First-principles data

| Crystal | Space group | Case | Functional | Remark | Result | observed |
|---|---|---|---|---|---|---|
| La₂WN₄ | Fddd | hole-type charge carriers | HSE06 + spin-orbit coupling | - | S (900 K, doping 1e+18 cm⁻³) 794 uV/K; S (900 K, doping 1e+19 cm⁻³) 596 uV/K; S (900 K, doping 1e+20 cm⁻³) 398 uV/K; S (900 K, doping 1e+21 cm⁻³) 207 uV/K | - |
| LaSc(BH₄)₆ | R32 | - | r2SCANh | - | net spin moment 0.00 Bohr magnetons per atom | - |
| Hg₃Ta₂(SO₄)F₁₀ | Fdd2 | - | r2SCAN+rVV10 shifted to the HSE06 gap | - | refractive index at 589 nm for light polarized along a 2.04; refractive index along the b axis at 589 nm 2.06; index of refraction for c-polarized light (589 nm) 1.75 | - |
| IrCuO₄ | Cmmm | - | LDA | - | density of states within about 0.2 eV of the Fermi energy 0.831 states/eV per atom; highest spin moment of any atom 0.000 μ_B | - |
| CdRhF₆ | R3̄ | - | r2SCAN | - | density of states effective mass for electrons 7.9 mₑ; conduction-band effective DOS at room temperature 5.6e+20 per cm³; ΔE to next CB (same spin) 2.32 eV; separation between the spin-up and spin-down conduction band minima 2.00 eV; valence-band hole effective mass 9.4 mₑ; density of states effective mass of holes 17 mₑ | - |
| ScNi₂Si | P6₃/mmc | - | r2SCAN | - | calculated band-gap energy 0.00 eV | - |
| In₂F₃ | C2/m | (001) in-plane biaxial strain of +1.5% | HSE06+BSE | - | EB of the lowest-lying direct exciton 0.557 eV; EX (lowest bright state) 2.398 eV | - |
| CuMgP₂O₇ | P1̄ | - | r2SCAN | - | effective mass of holes at 2° to the c-axis 3.6 mₑ; effective mass of holes in a direction inclined at 5° to [11̄0] 13 mₑ | - |
| Bi₂SiO₅ | C2/c | 300 K | r2SCAN | - | median free path of the heat carriers 1.6 nm; thermal-conductivity-weighted median phonon group velocity 1.6 km s⁻¹; median phonon lifetime (heat-carrying modes) 1.6 ps | - |
| Cs₂ThMo₃O₁₂ | Pnnm | - | r2SCAN + spin-orbit coupling | - | r2SCAN band gap with spin-orbit coupling 3.97 eV | - |
| Pr₆RuBr₁₀ | P1̄ | - | r2SCAN+rVV10 | - | average Bader volume of Pr 22.5 Å^3; average Bader volume of Ru 35.4 Å^3; average Bader volume of Br 40.2 Å^3 | - |
| LaYTe2 | R-3m | - | r2SCAN+rVV10 | - | 5d-projected local density of states at the Fermi level per eV per lanthanum atom 0.97; 4f-projected local density of states at the Fermi level per eV per lanthanum atom 0.25; 4d-projected local density of states at the Fermi level per eV per yttrium atom 0.84; 5s-projected local density of states at the Fermi level per eV per tellurium atom 0.007; 5p-projected local density of states at the Fermi level per eV per tellurium atom 0.077 | - |
| Sr2Pt4Sn3Bi | P-4m2 | - | r2SCAN | - | calculated band-gap energy 0.00 eV | - |
| orthorhombic MnAl₆ | - | - | r2SCAN | - | calculated band-gap energy 0.00 eV | band gap = 0 eV (metallic, no gap) |
| Sn₂SiS₄ | P2₁/c | - | r2SCAN+rVV10 | - | single-crystal elastic constant C46 1.5 GPa | - |
| TaNbWMo | F4̄3m | +2.25% [001] uniaxial strain | PBEsol | - | density of states within about 0.2 eV of the Fermi energy 0.614 states/eV per atom; Fermi-surface average of vF 7.675 10⁵ m/s; strain-induced change in total energy 6.146 meV atom⁻¹; uniaxial stress (tension positive) 5.765 GPa | - |
| MgV₃O₉ | C2/c | - | r2SCAN shifted to the HSE06 gap | - | refractive index at 589 nm at 53° to the c axis 0.33; refractive index along the b axis at 589 nm 1.60; n (λ = 589 nm, E at 15° to a) 1.84 | - |
| Zr₆CoPd | I4/mmm | - | r2SCAN | - | main component Vzz of the EFG tensor at Co -3.84 ×10²¹ V/m²; electric field gradient asymmetry η at the cobalt nucleus 0.00; Co quadrupolar coupling constant CQ (absolute value) 39.0 MHz; highest nuclear quadrupole resonance frequency of cobalt 8.35 MHz; main component Vzz of the EFG tensor at Pd -1.32 ×10²¹ V/m²; electric field gradient asymmetry η at the palladium nucleus 0.00 | - |
| Cd₂Si₂P₃Sb | C2 | - | LDA | - | ΔEf -0.10 eV atom⁻¹ | - |
| AgSc₅S₈ | F4̄3m | - | r2SCAN + spin-orbit coupling | - | valence-band spin-orbit splitting ΔSO 0.005 eV; SOC-induced valence-band spin splitting 0.00 meV; conduction band spin-splitting energy 0.00 meV | - |
| Cs8CrO5(N3)3F | P1 | (010) surface, no spin | r2SCAN+rVV10 | perhaps lowered by a distortion | surface energy per unit area 0.25 J/m² | - |
| Ca2Rh4Ga3Ge | P-4m2 | - | r2SCAN | - | Ge quadrupolar coupling constant CQ (absolute value) 12.7 MHz; highest nuclear quadrupole resonance frequency of germanium 2.11 MHz | - |
| Mn2Fe21B6 | Fm-3m | - | r2SCAN | - | d ln μ/d ln V of the magnetic moment μ 1.01 | - |
| Zn₄TeSe₃ | R3m | antisite Te on the Zn sublattice, Wyckoff 3a (0, 0, 0.49), at the chemical potential limit that most favors the defect | r2SCAN+rVV10 with HSE06 band edges | further charges may be stable | ΔEf(q = +2) with the Fermi energy at the VBM 2.69 eV; ΔEf(q = +1) with the Fermi energy at the VBM 2.31 eV; ΔEf(q = 0) with the Fermi energy at the VBM 2.36 eV; ΔEf(q = -1) with the Fermi energy at the VBM 3.42 eV; ΔEf(q = -2) with the Fermi energy at the VBM 4.76 eV | - |
| amorphous GeAsSe (atomic ratio Ge:As:Se = 29:29:42) | - | - | r2SCAN | a learned potential made the glass | DC dielectric constant 13.9 | - |
| LiB₁₃C₂ | Imma | Li vacancy defect | HSE06 | - | ε(-/0) − Ev 0.16 eV; Ec − ε(-/0) 3.23 eV | - |
| AsPO₄ | Pnma | - | r2SCAN+rVV10 | - | CB effective mass mn* within the layers 1.7 mₑ; density of states effective mass for electrons 4.0 mₑ; conduction-band effective DOS at room temperature 2e+20 per cm³; energy separation to the next conduction band 0.00 eV; valence-band hole effective mass 4.2 mₑ; in-plane effective mass of holes 4.6 mₑ | - |
| keatite SiO₂ | - | - | r2SCAN | - | position of the strongest Raman peak 112 cm-1; strongest Raman peak area as % of total spectral area 27; absolute Raman efficiency of the dominant peak 16 ×10⁻⁹ per cm per sr; Raman efficiency (total) 60 ×10⁻⁹ per cm per sr; average electronic dielectric constant 2.27 | SiO2 (α-quartz, P3121): electronic permittivity = 2.4 |
| CaCdAsH | P6₃mc | - | optB88-vdW | - | atomic volume 20.7 Å³/atom | - |
| TlFeF₆ | R3̄ | - | PBEsol | - | highest spin moment of any atom 3.872 μ_B | - |
| SrCrP₂O₇ | P2₁/c | - | r2SCAN+U | - | single-crystal elastic constant C46 -14.8 GPa | - |
| Mg₃Ni₂Cu | Cmmm | - | r2SCAN | - | occupation n_3d per Ni atom 9.1; EF-referenced center of mass of the occupied Ni 3d partial DOS -1.57 eV; occupation n_3d per Cu atom 9.9; EF-referenced center of mass of the occupied Cu 3d partial DOS -3.30 eV | - |